Crystal  Space group  Functional  Result
LiMgAl4  F-43m  LDA  volume of the conventional unit cell (24 atoms) 430.1 Å³
zircon ScVO4  -  PET-OMAD-S (machine-learned potential)  volume of the conventional unit cell (Z = 4) 278.6 Å³
lime (CaO)  -  MS2  volume of the conventional unit cell (Z = 4) 111.1 Å³; volume per atom 13.89 Å³
RuGe4P4  P1, no. 1  r²SCAN  volume of the conventional unit cell (Z = 1) 163.3 Å³; volume per atom 18.15 Å³
SrRhCoP2  I-4m2, no. 119  HSE06  volume of the conventional unit cell 170.9 Å³; number of atoms in the cell 10; volume per atom 17.09 Å³
LiAgCdSiO4  I-4, no. 82  r2SCAN+rVV10  volume of the conventional unit cell 194.4 Å³; number of atoms in the cell 16
C10H10Au2Cl2N2S2  P-1, no. 2  r2SCAN+rVV10  volume of the conventional unit cell 731.4 Å³; number of atoms in the cell 56
TlCN  R3m, no. 160  r²SCAN  volume of the conventional unit cell (hexagonal axes, 9 atoms) 182.4 Å³; volume per atom 20.27 Å³
HfC  P63/mmc, no. 194  PET-OMAD-S (machine-learned potential)  volume of the conventional unit cell (Z = 2) 58.60 Å³; volume per atom 14.65 Å³
KCu3S2  C2/m  r²SCAN  volume of the conventional unit cell (Z = 4) 426.5 Å³
TiP4  C2/c, no. 15  r²SCAN  volume of the conventional unit cell (20 atoms) 343.8 Å³
KLiO  Cmce, no. 64  mBEEF  volume of the conventional unit cell (Z = 8) 354.6 Å³
HfGeO4  I41md  GGA-PBEsol  volume of the conventional unit cell 262.8 Å³; number of formula units Z 4
Pt5InAs  P4/mmm, no. 123  AM05  volume of the conventional unit cell (7 atoms) 112.5 Å³; volume per atom 16.07 Å³
RbScS2  P63/mmc, no. 194  HSE06  volume of the conventional unit cell (Z = 2) 194.5 Å³
CrRu3  Pm-3m  r²SCAN  volume of the conventional unit cell (4 atoms) 52.52 Å³
CrPt6Sn  P4/mmm, no. 123  r²SCAN  volume of the conventional unit cell (8 atoms) 125.5 Å³; volume per atom 15.68 Å³
AlB2-type HoB2  -  GGA-PBE  volume of the conventional unit cell (3 atoms) 35.73 Å³; volume per atom 11.91 Å³
Ca3Ga3N5  P-1, no. 2  LDA  volume of the conventional unit cell (22 atoms) 289.3 Å³; volume per atom 13.15 Å³
ScGaIn6Al2N10  C2, no. 5  r²SCAN  volume of the conventional unit cell 554.9 Å³; number of formula units Z 2
InTe  C2/m, no. 12  GGA-PBEsol  volume of the conventional unit cell (Z = 4) 241.4 Å³
Bi5SeS4  Immm, no. 71  r²SCAN  volume of the conventional unit cell 515.1 Å³; number of formula units Z 2; volume per atom 25.76 Å³
PdSbSe  Pmn21  BEEF-vdW  volume of the conventional unit cell 141.2 Å³; number of formula units Z 2
V3MoW  Cmcm, no. 63  PET-OMAD-S (machine-learned potential)  volume of the conventional unit cell 278.0 Å³; number of formula units Z 4; volume per atom 13.90 Å³
Mn3FeSb4  C2/m, no. 12  r²SCAN  volume of the conventional unit cell 335.5 Å³; number of formula units Z 2
Th3AsN3  R-3  r2SCAN+rVV10  volume of the conventional unit cell (hexagonal axes) 905.5 Å³; number of formula units Z 6
SrCu4P2  R-3m, no. 166  HSE06  volume of the conventional unit cell (hexagonal axes, 21 atoms) 335.2 Å³
Co3Cu  Pmmn, no. 59  EAM (force field)  volume of the conventional unit cell 90.23 Å³; number of atoms in the cell 8; volume per atom 11.28 Å³
Be4B6O13  I-43m, no. 217  r²SCAN  volume of the conventional unit cell (46 atoms) 339.0 Å³
Cu2Pt3O8  C2/m  r²SCAN  volume of the conventional unit cell 294.3 Å³; number of formula units Z 2; volume per atom 11.32 Å³
Bi(N3)3  P-1, no. 2  r2SCAN+rVV10  volume of the conventional unit cell 268.8 Å³; number of formula units Z 2
Ca2AuO2Br  R-3m  PET-MAD-S 1.6 (machine-learned potential)  volume of the conventional unit cell (hexagonal axes) 359.0 Å³; number of formula units Z 3